DFT results

Formula & Space group & Functional & Volume of the conventional unit cell [Å³] & Number of atoms in the cell \\
\hline
Sn₇Si₅ & #156 & GGA-PBEsol & 335.5 & 12 \\